DFT results

Tl2SrV3F12 in C2/m by r2SCAN+U -> electron occupation of the 6s subshell per thallium atom 1.9, occupied Tl 6s band centre relative to EF -5.04 eV, electron occupation of the 6p subshell per thallium atom 0.4, occupied Tl 6p band centre relative to EF -6.08 eV, electron occupation of the 3d subshell per vanadium atom 3.1, occupied V 3d band centre relative to EF -2.96 eV
orthorhombic GaAu3Cu4 in Immm by DFT-r2SCAN -> electron occupation of the 3d subshell per copper atom 9.8, occupied Cu 3d band centre relative to EF -2.70 eV, electron occupation of the 5d subshell per gold atom 9.7, occupied Au 5d band centre relative to EF -5.22 eV, electron occupation of the 4s subshell per gallium atom 1.4, occupied Ga 4s band centre relative to EF -6.77 eV
orthorhombic BaSiN2 in Pnma by DFT-r2SCAN -> electron occupation of the 5p subshell per barium atom 5.9, occupied Ba 5p band centre relative to the VBM -12.77 eV, electron occupation of the 3p subshell per silicon atom 1.2, occupied Si 3p band centre relative to the VBM -5.06 eV, electron occupation of the 2p subshell per nitrogen atom 4.6, occupied N 2p band centre relative to the VBM -2.87 eV
rhombohedral TiHfCSe in R3m by DFT-r2SCAN -> electron occupation of the 5d subshell per hafnium atom 3.0, electron occupation of the 3d subshell per titanium atom 2.9, occupied Ti 3d band centre relative to EF -2.84 eV, electron occupation of the 2p subshell per carbon atom 3.4, occupied C 2p band centre relative to EF -3.93 eV, electron occupation of the 4p subshell per selenium atom 4.5
tetragonal GaPt2SrSi in P4/nmm by DFT-r2SCAN -> electron occupation of the 3p subshell per silicon atom 3.0, occupied Si 3p band centre relative to EF -4.10 eV
La2Y3Au4 in P21/c by DFT-r2SCAN -> electron occupation of the 5d subshell per lanthanum atom 2.2, occupied La 5d band centre relative to EF -1.88 eV, electron occupation of the 4f subshell per lanthanum atom 0.1, occupied La 4f band centre relative to EF -1.72 eV, electron occupation of the 4d subshell per yttrium atom 2.1, occupied Y 4d band centre relative to EF -2.16 eV
orthorhombic ZnBa2As2 in Ibam by r2SCAN+rVV10 -> electron occupation of the 4p subshell per arsenic atom 4.9, occupied As 4p band centre relative to the VBM -1.57 eV
monoclinic Mn2Th2Ge2C in C2/m by DFT-r2SCAN -> electron occupation of the 6d subshell per thorium atom 2.7, electron occupation of the 5f subshell per thorium atom 0.5, occupied Th 5f band centre relative to EF -1.91 eV, electron occupation of the 3d subshell per manganese atom 5.6, occupied Mn 3d band centre relative to EF -2.90 eV, electron occupation of the 4s subshell per germanium atom 1.4
monoclinic Ga3In4Zn in C2/m by DFT-r2SCAN -> electron occupation of the 3d subshell per zinc atom 10, occupied Zn 3d band centre relative to EF -7.77 eV, electron occupation of the 5s subshell per indium atom 1.3, occupied In 5s band centre relative to EF -4.56 eV, electron occupation of the 5p subshell per indium atom 1.6, occupied In 5p band centre relative to EF -3.76 eV
monoclinic Th2K3RbTe6 in C2/m by r2SCAN+rVV10 -> electron occupation of the 4p subshell per rubidium atom 6.0, occupied Rb 4p band centre relative to the VBM -10.38 eV, electron occupation of the 3p subshell per potassium atom 6.0, occupied K 3p band centre relative to the VBM -13.70 eV, electron occupation of the 6d subshell per thorium atom 2.4, electron occupation of the 5f subshell per thorium atom 0.6
triclinic SeF in P1 by r2SCAN+rVV10 -> electron occupation of the 4p subshell per selenium atom 3.3, occupied Se 4p band centre relative to the VBM -2.93 eV, electron occupation of the 2p subshell per fluorine atom 5.3, occupied F 2p band centre relative to the VBM -5.30 eV
orthorhombic Ga6Mg2Ge in Immm by DFT-r2SCAN -> electron occupation of the 4s subshell per gallium atom 1.3, occupied Ga 4s band centre relative to EF -5.67 eV, electron occupation of the 4p subshell per gallium atom 2.1, occupied Ga 4p band centre relative to EF -4.18 eV, electron occupation of the 4s subshell per germanium atom 1.6, occupied Ge 4s band centre relative to EF -7.94 eV
monoclinic Ga2TlRbI4 in P2/m by r2SCAN+rVV10 -> electron occupation of the 4p subshell per rubidium atom 6.0, occupied Rb 4p band centre relative to the VBM -10.65 eV, electron occupation of the 6s subshell per thallium atom 2.0, occupied Tl 6s band centre relative to the VBM -4.60 eV, electron occupation of the 6p subshell per thallium atom 1.0, electron occupation of the 4s subshell per gallium atom 2.0
rhombohedral InTlS2 in R-3m by DFT-r2SCAN -> electron occupation of the 6s subshell per thallium atom 1.8, occupied Tl 6s band centre relative to the VBM -4.74 eV, electron occupation of the 6p subshell per thallium atom 0.9, electron occupation of the 5s subshell per indium atom 0.9, occupied In 5s band centre relative to the VBM -6.15 eV, electron occupation of the 5p subshell per indium atom 1.5
Sr2Ag3Al4Si in P-4m2 by DFT-r2SCAN -> electron occupation of the 4d subshell per silver atom 9.8, occupied Ag 4d band centre relative to EF -5.56 eV, electron occupation of the 3p subshell per aluminum atom 2.5, occupied Al 3p band centre relative to EF -2.66 eV, electron occupation of the 3p subshell per silicon atom 3.1, occupied Si 3p band centre relative to EF -3.42 eV
tetragonal Th4Si3S in I4/mmm by DFT-r2SCAN -> electron occupation of the 6d subshell per thorium atom 2.7, occupied Th 6d band centre relative to EF -2.58 eV, electron occupation of the 5f subshell per thorium atom 0.4, occupied Th 5f band centre relative to EF -1.59 eV, electron occupation of the 3p subshell per silicon atom 2.9, occupied Si 3p band centre relative to EF -1.87 eV